Formula & Symmetry & Theory & Result \\
\hline
tetragonal Mn1 Nd1 O6 Ti2 & P4$_2$/nmc & DFT-r2SCAN & cell volume V 448.4 Å³; number of atoms in the cell 40 \\
orthorhombic S4 Sn1 Zr1 & Imma & SevenNet-l3i5 (machine-learned potential) & cell volume V (Z = 4) 586.6 Å³; volume per atom 24.44 Å³ \\
tetragonal Li1 Pd2 Ti1 & P4/mmm & DFT-r2SCAN & cell volume V 57.96 Å³; number of atoms in the cell 4 \\
Pd2ZrIn & Fm-3m & DFT-PBE & cell volume V (16 atoms) 291.0 Å³; volume per atom 18.19 Å³ \\
NaCd2AlS4 & I-42m & MACE-MPA-0 (machine-learned potential) & cell volume V 395.6 Å³; number of formula units Z 2 \\
Li2OsO4 & P-421m & DFT-r2SCAN & cell volume V 129.2 Å³; number of formula units Z 2; volume per atom 9.230 Å³ \\
TiAl2B4 & Immm & DFT-PBEsol & cell volume V 128.5 Å³; number of formula units Z 2 \\
Ti2NbNi3Cu3Al3 & Imm2 & r2SCAN+rVV10 & cell volume V 311.9 Å³; number of formula units Z 2; volume per atom 13.00 Å³ \\
orthorhombic Co5 Si1 & Amm2 & DFT-r2SCAN & cell volume V 128.4 Å³; number of atoms in the cell 12; volume per atom 10.70 Å³ \\
VNiP & F-43m & DFT-PBEsol & cell volume V 155.5 Å³; number of atoms in the cell 12; volume per atom 12.96 Å³ \\
Y3Se2 & R-3m & MS1 & cell volume V (hexagonal axes, Z = 3) 403.2 Å³ \\
cubic Eu1 Zn3 & Fm$\bar{3}$m & DFT-PBEsol & cell volume V 290.6 Å³; number of atoms in the cell 16 \\
orthorhombic Al8 Co1 Cu1 Rh2 & Cmmm & DFT-PBE & cell volume V 393.2 Å³; number of formula units Z 2 \\
tetragonal Ba1 Mn2 O8 V2 & I4$_1$/acd & r2SCAN+U & cell volume V 1376 Å³; number of atoms in the cell 104 \\
BaSrO4 & Cmmm & DFT-r2SCAN & cell volume V 184.4 Å³; number of formula units Z 2; volume per atom 15.37 Å³ \\
rhombohedral K3 O8 Os1 Sr3 & R$\bar{3}$m & DFT-r2SCAN & cell volume V (hexagonal axes) 818.1 Å³; number of formula units Z 3; volume per atom 18.18 Å³ \\